DFT results

Within r2SCAN, Zr2RuPt3Si4 (space group P-4m2) is found to have a ΔH_f of -1.0 eV atom⁻¹.
Ge2N (space group P-3m1) was studied in r2SCAN, where its mass density equals 5.50 g/cc, its decomposition energy ΔE_d (compound minus competing phases) equals 362 meV per atom, its cohesive energy equals 3.92 eV atom⁻¹ and its density of states at the Fermi energy equals 0.30 per eV per atom.
Within r2SCAN, NaCl-type yttrium phosphide is found to have a scattering efficiency of the strongest Raman line of 0 ×10⁻⁹ per cm per sr and a Raman scattering efficiency integrated over the whole spectrum of 0 ×10⁻⁹ per cm per sr.
Zr2CdC (space group Cmcm) was studied in PBEsol, where its cell volume per atom equals 17 Å3/atom.
Electron transport in famatinite Cu3SbS4 was studied in r2SCAN + SOC (remark: The undoped crystal's own electrons and holes change the coefficient by 10 μV/K or more up to 10²⁰ per cm³ at 300 K, up to 10²¹ at 600 K and up to 10²¹ at 900 K, and the second set's often at heavier doping and lower temperature too. Those values, of which some even have their sign reversed, hang on the overlap, and on giving electrons and holes the same relaxation time. r2SCAN can close a real gap. HSE06 gives these bands a gap of 0.43 eV), where its S (300 K, doping 1e+18 cm⁻³) equals 31 μV/K, its S (300 K, doping 1e+19 cm⁻³) equals 31 μV/K, its S (300 K, doping 1e+20 cm⁻³) equals 20 μV/K and its S (300 K, doping 1e+21 cm⁻³) equals -29 μV/K.
Within r2SCAN + SOC, electron transport in Cs2Hg3Ge2S8 (space group P-1) is found to have a maximum power factor divided by relaxation time at room temperature with a Seebeck coefficient magnitude of at least 100 μV/K of 2.6 ×10¹⁰ W/(m K² s) and a maximum power factor divided by relaxation time at 600 K with a Seebeck coefficient magnitude of at least 100 μV/K of 14 ×10¹⁰ W/(m K² s).
Li2CrO4 (space group R-3) was studied in r2SCAN, where its average volume of lithium atoms by Bader partitioning equals 3.1 Å3, its average volume of chromium atoms by Bader partitioning equals 7.1 Å3 and its average volume of oxygen atoms by Bader partitioning equals 17.7 Å3.
Within Eliashberg theory (on r2SCAN's linear response, with PBEsol's spin-orbit correction), Ta8Ru (space group I4/mmm) is found to have a r2SCAN electronic specific heat coefficient γ, including any spin-orbit correction of 34.31 mJ/(mol K²), a r2SCAN superconducting critical temperature from the anisotropic Eliashberg equations with any spin–orbit coupling (SOC) correction applied of 3.7 K, an electron-phonon coupling parameter λ_el-ph of 0.68, a superconducting critical temperature T_c from the isotropic Eliashberg equations of 3.4 K, a relative spread of the superconducting gap over the Fermi surface (r2SCAN, with any SOC correction) of 39 % and a clean-limit λ_L (r2SCAN, SOC-corrected where applicable) of 47 nm.
sodium stannate (space group C2/c) (absolute temperature 300 K) was studied in r2SCAN, where its lattice thermal conductivity equals 5.7 W/mK, its isotope-pure lattice thermal conductivity (LTC) equals 5.7 W/mK, its κ_ph with boundary scattering for 100 nm grains equals 4.2 W/mK, its phonon thermal diffusivity D_ph equals 2.0 mm²/s, its C_V equals 2.79 MJ/(m³ K) and its heat-capacity-weighted anharmonic linewidth-to-frequency ratio in percent equals 1.7.
Within r2SCAN, SrRh4Sb2 (space group P4_2/mnm) (remark: metallic, and in good metals electrons carry most of the heat) is found to have a bulk modulus divided by modulus of rigidity of 2.50, a longitudinal speed of sound of 4.81 km s⁻¹, a S-wave velocity V_S of 2.45 km s⁻¹, an average elastic wave velocity v_m of 2.75 km s⁻¹, a Debye temperature θ_D of 307 K and a minimum lattice thermal conductivity of 0.76 W/mK.
Mn2WSe4 (space group P1) (absolute temperature 600 K) was studied in r2SCAN, where its cubic-to-harmonic force ratio in percent at classical thermal displacements equals 27, its percentage share of four-phonon interactions in the scattering of heat-conducting phonons equals 6 and its percent of lattice heat conduction due to interband phonon tunneling equals 9.
Bi6MgO4(AsO4)4 (space group P-1) was studied in r2SCAN, where its bulk modulus divided by modulus of rigidity equals 1.72, its longitudinal speed of sound equals 3.76 km s⁻¹, its S-wave velocity V_S equals 2.15 km s⁻¹, its average elastic wave velocity v_m equals 2.39 km s⁻¹, its Debye temperature θ_D equals 293 K and its minimum lattice thermal conductivity equals 0.76 W/mK.
sulvanite-type copper vanadium telluride (temperature: 300) was studied in r2SCAN, where its lattice thermal conductivity κ_L in the c direction at room temperature from the phonon BTE with the r2SCAN functional equals 6.39 W/mK.
BaHgGa2Cl8 (space group R-3) was studied in r2SCAN+rVV10 shifted to the HSE06 gap, where its long-wavelength refractive index equals 1.78, its clamped-ion dielectric permittivity ε(∞) equals 3.17, its 589 nm refractive index equals 1.82, its static electronic birefringence equals 0.024, its birefringence Δn at 589 nm equals 0.027 and its reciprocal dispersive power equals 30.
Within r2SCAN+rVV10, TlGaSnSe3 (space group Cmcm) is found to have a Tl 6s electron count per atom (filled states) of 1.9, an occupied Tl 6s band center relative to the Fermi level of -5.52 eV, a Tl 6p electron count per atom (filled states) of 0.9, a Ga 4s electron count per atom (filled states) of 1.1, an occupied Ga 4s band center relative to the Fermi level of -8.14 eV and a Ga 4p electron count per atom (filled states) of 1.7.
Within r2SCAN+rVV10, yttrium oxynitrate (space group Pcca) is found to have a bulk modulus divided by modulus of rigidity of 1.55, a longitudinal speed of sound of 5.48 km s⁻¹, a S-wave velocity V_S of 3.22 km s⁻¹, an average elastic wave velocity v_m of 3.57 km s⁻¹, a Debye temperature θ_D of 473 K and a minimum lattice thermal conductivity of 1.3 W/mK.